{"formula": "ZnGaON", "sg": "Pca21", "case": "O vacancy", "xc": "HSE", "remark": "further charges may be stable", "transition level above valence band (+2/0) [eV]": 1.32, "transition level below conduction band (+2/0) [eV]": 1.36}
{"formula": "HfSiO₄", "sg": "I4₁/amd", "case": "N_O-V_O associate", "xc": "r²SCAN", "remark": "the host may rearrange around N_O–v_O(+6); N_O–v_O(+6) may not be converged", "transition level above valence band (+6/+3) [eV]": -0.39}
{"formula": "monoclinic Ga₂O₃", "case": "C_O-Zr_Ga associate", "xc": "PBE0", "transition level above valence band (+1/-1) [eV]": 3.64}
{"formula": "CaGeO₃", "sg": "P1̄", "case": "point defect V_O, lattice site 2i, frac. coords [0.36, 0.88, 0.62]", "xc": "HSE", "remark": "further charges may be stable", "transition level above valence band (+2/0) [eV]": 2.30, "transition level below conduction band (+2/0) [eV]": 2.93}
{"formula": "ZnHg₃S₄", "sg": "P4̄3m", "case": "point defect V_Hg", "xc": "HSE", "remark": "further charges may be stable", "transition level above valence band (+4/+2) [eV]": 0.42, "transition level below conduction band (+4/+2) [eV]": 0.62, "transition level above valence band (+2/-2) [eV]": 0.65, "transition level below conduction band (+2/-2) [eV]": 0.39}
{"formula": "zircon (ZrSiO₄)", "case": "La_Zr-P_Si associate", "xc": "r²SCAN", "transition level above valence band (+1/0) [eV]": -0.13, "transition level above valence band (0/-2) [eV]": 4.98}
{"formula": "monoclinic HfO₂", "sg": "P2₁/c", "case": "N_O-Hᵢ associate", "xc": "r²SCAN", "remark": "the host may rearrange around N_O–H_i(+5); N_O–H_i(+5) may not be converged", "transition level above valence band (+5/+2) [eV]": 0.21}
{"formula": "wurtzite GaN", "sg": "P6₃mc", "case": "point defect Ru_Ga", "xc": "HSE", "remark": "further charges may be stable", "transition level above valence band (+2/+1) [eV]": 0.47, "transition level below conduction band (+2/+1) [eV]": 2.73, "transition level above valence band (+1/0) [eV]": 2.48, "transition level below conduction band (+1/0) [eV]": 0.72}
{"formula": "PdSe2", "sg": "P21/c", "case": "As on Se's site", "xc": "DD-RSH-CAM", "transition level above valence band (+1/0) [eV]": 0.07, "transition level below conduction band (+1/0) [eV]": 1.00, "transition level above valence band (0/-1) [eV]": 0.42, "transition level below conduction band (0/-1) [eV]": 0.65}
{"formula": "dolomite-type CaSnB₂O₆", "case": "point defect Oᵢ", "xc": "HSE", "remark": "further charges may be stable", "transition level above valence band (+1/0) [eV]": 0.77, "transition level below conduction band (+1/0) [eV]": 5.11, "transition level above valence band (0/-1) [eV]": 3.09, "transition level below conduction band (0/-1) [eV]": 2.79, "transition level above valence band (-1/-2) [eV]": 3.31, "transition level below conduction band (-1/-2) [eV]": 2.57}
{"formula": "orthorhombic perovskite ZrSrO₃", "sg": "Pnma", "case": "point defect Li_Sr", "xc": "HSE", "transition level above valence band (+2/+1) [eV]": 0.74, "transition level below conduction band (+2/+1) [eV]": 4.57, "transition level above valence band (+1/-1) [eV]": 0.83, "transition level below conduction band (+1/-1) [eV]": 4.49}
{"formula": "orthorhombic GaAgS₂", "case": "point defect V_Ga", "xc": "HSE", "remark": "further charges may be stable", "transition level above valence band (+2/+1) [eV]": 0.11, "transition level below conduction band (+2/+1) [eV]": 2.27, "transition level above valence band (+1/-1) [eV]": 0.96, "transition level below conduction band (+1/-1) [eV]": 1.42, "transition level above valence band (-1/-3) [eV]": 1.69, "transition level below conduction band (-1/-3) [eV]": 0.69}